DFT results

[DFT (r2SCAN)] GdSiO (C2/m): net magnetic moment = 0.00 μB per formula unit
[DFT (PBEsol)] Fe2CoNi (P4/mmm): magnetic moment = 7.90 μB per formula unit